Calculated properties

crystal	space group	method	remark	Seebeck coefficient α at 600 K without doping [μV/K]
hexagonal GaTe	P63/mmc	r2SCAN + spin-orbit coupling	The undoped crystal's own electrons and holes change the coefficient by 10 μV/K or more up to 10¹⁸ per cm³ at 600 K and up to 10¹⁹ at 900 K, and the second set's often at heavier doping and lower temperature too. Those values hang on the gap, and on giving electrons and holes the same relaxation time. r2SCAN usually makes a gap too narrow. HSE06 gives these bands a gap of 0.78 eV	-53